Simulation summary

RbKZrF₆ in P3̄1c was studied in DFT-r2SCAN, where its K NQCC (absolute value) equals 2.60 MHz, its highest NQR transition frequency for K equals 1.30 MHz, its electric field gradient Vzz at Zr equals 3.76 ×10²¹ V/m², its EFG asymmetry (Zr) equals 0.00, its Zr NQCC (absolute value) equals 16.0 MHz and its highest NQR transition frequency for Zr equals 4.80 MHz.
Within DFT-r2SCAN, KRaEuWO₆ in F4̄3m is found to have a spin splitting between the valence band edges of 0.35 eV and a fully spin-polarised energy range at the bottom of the conduction band of 2.28 eV.